Simulation summary

We ran r2SCAN on CaCoPdGe2 [I-4m2, no. 119] and found that its unit cell volume is 176.6 Å³ and its number of formula units Z is 2.
We ran HSE06 on Rb3LuCl6 [R-3] and found that its unit cell volume (hexagonal axes, 30 atoms) is 1071 Å³.
When MgCdZn2O4 [P3m1, no. 156] is calculated with MACE-MPA-0+D3(BJ) (machine-learned potential), the unit cell volume is 104.8 Å³, the number of atoms in the cell is 8 and the volume per atom is 13.10 Å³.
We ran LDA on InScO3 [P3m1, no. 156] and found that its unit cell volume is 56.91 Å³ and its number of formula units Z is 1.
When LiLa2HO3 [Immm, no. 71] is calculated with r²SCAN+rVV10, the unit cell volume is 171.9 Å³ and the number of formula units Z is 2.
We ran HSE06 on AlCu [Cmmm, no. 65] and found that its unit cell volume is 182.3 Å³, its number of formula units Z is 6 and its volume per atom is 15.19 Å³.
When CsCl-type ScAs is calculated with mBEEF, the unit cell volume is 38.35 Å³, the number of atoms in the cell is 2 and the volume per atom is 19.17 Å³.
We ran SevenNet-l3i5 (machine-learned potential) on In4AlSb5 [Cm] and found that its unit cell volume is 703.9 Å³, its number of formula units Z is 2 and its volume per atom is 35.20 Å³.